Simulation summary

Calculations on Al2Se3 in Pna21 with r²SCAN yield a longest distance from Se to its first shell of neighbours of 3.252 Å.

With r²SCAN, we obtain for Ag3PSe4 in Pmn21 (-3% biaxial strain in the (001) plane) a longest distance from Se to its first shell of neighbours of 2.225 Å and a strain normal to the (001) plane of 3.310 %.